DFT results

crystal  symmetry  method  result
Zn4PS2Br  Pc, monoclinic  r²SCAN  volume of the unit cell (Z = 2) 341.1 Å³; volume per atom 21.32 Å³
Nb6SI9  P-1, triclinic  r2SCAN+rVV10  unit cell volume (32 atoms) 1009 Å³
RhFe3  Pm-3m, cubic  r²SCAN  conventional cell volume 51.72 Å³; number of formula units Z 1
CrAuF3  P4/mmm, tetragonal  r2SCAN+U  unit cell volume 65.40 Å³; number of formula units Z 1
β-sodium azide  -  HSE06  unit cell volume (hexagonal axes, 12 atoms) 178.6 Å³
AlInCu2Te4  I-4, tetragonal  PET-OMat-S+D3(BJ) (machine-learned potential)  volume of the conventional unit cell 452.1 Å³; number of atoms in the cell 16
Hf8P9Se7  P4mm, tetragonal  r2SCAN+rVV10  unit cell volume 425.8 Å³; number of formula units Z 1
Nb5WC6  P-6m2, hexagonal  PBEsol  unit-cell volume 133.7 Å³; number of atoms in the cell 12; volume per atom 11.14 Å³
CuPt5Si  P4/mmm, tetragonal  r2SCAN+SOC  volume of the conventional unit cell 104.6 Å³; number of formula units Z 1
GaKTe2  Fdd2, orthorhombic  HSE06  conventional cell volume (Z = 8) 1186 Å³; volume per atom 37.07 Å³
Fe3Li2O5  P1, triclinic  PBE+U  unit cell volume 193.4 Å³; number of atoms in the cell 20; volume per atom 9.670 Å³
NiMo4  Fmmm, orthorhombic  SOGGA  unit cell volume 285.7 Å³; number of formula units Z 4
Ir2Sc12Te3Se  P-6, hexagonal  r²SCAN  conventional cell volume (18 atoms) 391.2 Å³
kesterite-type ZnCu2GeTe4  -  HISS  cell volume 434.5 Å³; number of formula units Z 2
AuYS2O8  Amm2, orthorhombic  MACE-MPA-0 (machine-learned potential)  unit cell volume 365.9 Å³; number of atoms in the cell 24; volume per atom 15.25 Å³
Ta2NbTe4  Pm  PBEsol  unit cell volume 350.4 Å³; number of formula units Z 2